Simulation summary

r²SCAN+U+rVV10 predicts that monoclinic VCrF7 (space group P21/c, monoclinic) has a heat of formation of -3.00 eV atom⁻¹.